DFT results

1. orthorhombic MgHg3S4 [No. 38]: r2SCAN meta-GGA polycrystalline transverse sound velocity 1.594 km/s, Debye temperature ΘD from the average sound velocity 182.6 K